At the DFT (r2SCAN) level, YIrAl4 [Cmcm] shows an ε2^inter(0.5 eV) of 50, an ε2^inter(0.75 eV) of 46, an ε2^inter(1 eV) of 41, an ε2^inter(1.25 eV) of 31, an ε2^inter(1.5 eV) of 26 and an ε2^inter(2 eV) of 20.
According to r2SCAN+rVV10, B2 indium monotelluride has an ε2^inter(3 eV) of 19 and an ε2^inter(5 eV) of 5.8.
According to DFT (r2SCAN), TiNi₆Ga [P4/mmm] has an ε2^inter(3 eV) of 15 and an ε2^inter(5 eV) of 7.2.
At the DFT (r2SCAN) level, TiTaC₂ [R3̄m] shows an ε2^inter(3 eV) of 13 and an ε2^inter(5 eV) of 11.
According to DFT (r2SCAN), hexagonal Mn₃Sn [P6₃/mmc] has an ε2^inter(3 eV) of 12 and an ε2^inter(5 eV) of 9.2.
According to r2SCAN+rVV10, Ca2SnBi6 [C2/m] has an ε2^inter(3 eV) of 13 and an ε2^inter(5 eV) of 5.5.
According to DFT (r2SCAN), ScRhIn [Cmcm] has an ε2^inter(0.5 eV) of 66, an ε2^inter(0.75 eV) of 28, an ε2^inter(1 eV) of 28, an ε2^inter(1.25 eV) of 29, an ε2^inter(1.5 eV) of 23 and an ε2^inter(2 eV) of 18.
According to DFT (r2SCAN), Ta₅Ru₆In [P2/m] has an ε2^inter(3 eV) of 28 and an ε2^inter(5 eV) of 15.
At the DFT (r2SCAN) level, La4Au [I4/mmm] shows an ε2^inter(3 eV) of 7.5 and an ε2^inter(5 eV) of 4.5.
At the DFT (r2SCAN) level, CaYIn₂ [P4/mmm] shows an ε2^inter(3 eV) of 9.5 and an ε2^inter(5 eV) of 5.2.
At the DFT (r2SCAN) level, La₂Mg₄NiPd [Amm2] shows an ε2^inter(3 eV) of 9.5 and an ε2^inter(5 eV) of 4.8.
At the DFT (r2SCAN) level, LaMg5Ag2 [Immm] shows an ε2^inter(0.5 eV) of 83, an ε2^inter(0.75 eV) of 50, an ε2^inter(1 eV) of 28, an ε2^inter(1.25 eV) of 26, an ε2^inter(1.5 eV) of 22 and an ε2^inter(2 eV) of 11.
At the DFT (r2SCAN) level, Sc₂NiAl₄Si₂ [I4/mmm] shows an ε2^inter(0.5 eV) of 19, an ε2^inter(0.75 eV) of 19, an ε2^inter(1 eV) of 22, an ε2^inter(1.25 eV) of 24, an ε2^inter(1.5 eV) of 22 and an ε2^inter(2 eV) of 18.
At the DFT (r2SCAN) level, CaPd₅Ge₂ [Immm] shows an ε2^inter(3 eV) of 9.2 and an ε2^inter(5 eV) of 5.1.
According to DFT (r2SCAN), CaZn₁₁Ge [C2/m] has an ε2^inter(0.5 eV) of 105, an ε2^inter(0.75 eV) of 101, an ε2^inter(1 eV) of 84, an ε2^inter(1.25 eV) of 60, an ε2^inter(1.5 eV) of 47 and an ε2^inter(2 eV) of 32.
According to DFT (r2SCAN), Mn₃Co₄Ga [I4/mmm] has an ε2^inter(0.5 eV) of 98, an ε2^inter(0.75 eV) of 51, an ε2^inter(1 eV) of 29, an ε2^inter(1.25 eV) of 17 and an ε2^inter(1.5 eV) of 12.